r2SCAN+rVV10 run on RbCaBiBr6 (P312, No. 149) finished: 11 component of the elastic stiffness tensor in Voigt notation = 27.8 GPa, 12 component of the elastic stiffness tensor in Voigt notation = 17.1 GPa, 13 component of the elastic stiffness tensor in Voigt notation = 10.3 GPa, 33 component of the elastic stiffness tensor in Voigt notation = 12.4 GPa, 44 component of the elastic stiffness tensor in Voigt notation = 6.3 GPa, 15 component of the elastic stiffness tensor in Voigt notation = -3.3 GPa
r2SCAN+rVV10 run on CuC10N4H4S4Cl2 (P-1) finished: 11 component of the elastic stiffness tensor in Voigt notation = 21.3 GPa, 12 component of the elastic stiffness tensor in Voigt notation = 11.0 GPa, 13 component of the elastic stiffness tensor in Voigt notation = 15.1 GPa, 22 component of the elastic stiffness tensor in Voigt notation = 38.0 GPa, 23 component of the elastic stiffness tensor in Voigt notation = 15.6 GPa, 33 component of the elastic stiffness tensor in Voigt notation = 62.9 GPa
r2SCAN+rVV10 run on BaSrAs2 (Cm, No. 8) finished: 44 component of the elastic stiffness tensor in Voigt notation = 21.0 GPa, 55 component of the elastic stiffness tensor in Voigt notation = 26.1 GPa, 66 component of the elastic stiffness tensor in Voigt notation = 14.7 GPa, 15 component of the elastic stiffness tensor in Voigt notation = 4.8 GPa, 25 component of the elastic stiffness tensor in Voigt notation = -5.6 GPa, 35 component of the elastic stiffness tensor in Voigt notation = 1.3 GPa
r2SCAN run on Mn4GaAl5 (C2/m, No. 12) finished: 44 component of the elastic stiffness tensor in Voigt notation = 70.3 GPa, 55 component of the elastic stiffness tensor in Voigt notation = 69.2 GPa, 66 component of the elastic stiffness tensor in Voigt notation = 60.0 GPa, 15 component of the elastic stiffness tensor in Voigt notation = -12.3 GPa, 25 component of the elastic stiffness tensor in Voigt notation = -17.2 GPa, 35 component of the elastic stiffness tensor in Voigt notation = 14.8 GPa